r²SCAN gives Mg₂Ti₃O₈ (space group P6₃mc, no. 186) a conventional cell volume (26 atoms) of 283.1 Å³ and a volume per atom of 10.89 Å³.
r2SCAN+D3(BJ)-ATM gives K₂CdGeSe₄ (space group I-42m, no. 121) a conventional cell volume of 433.0 Å³, a number of formula units Z of 2 and a volume per atom of 27.06 Å³.
MACE-MPA-0 (machine-learned potential) predicts that CdZnS2 (space group Ima2) has a conventional cell volume of 739.0 Å³ and a number of formula units Z of 8.
GFN1-xTB (tight binding) gives Ge (space group P4₃2₁2, no. 96) a conventional cell volume (12 atoms) of 268.6 Å³ and a volume per atom of 22.38 Å³.
MACE-MPA-0 (machine-learned potential) predicts that Sc₃Pd₂Ni (space group P4/mmm, no. 123) has a conventional cell volume of 104.5 Å³ and a number of atoms in the cell of 6.
r²SCAN gives Cd₂TeSe (space group P3m1, no. 156) a conventional cell volume of 128.1 Å³ and a number of formula units Z of 1.
HSE06 predicts that HgBF₄ (space group C2/m, no. 12) has a conventional cell volume of 408.2 Å³ and a number of formula units Z of 4.
r²SCAN gives Nb₈Re (space group I4/mmm, no. 139) a conventional cell volume (Z = 2) of 316.1 Å³.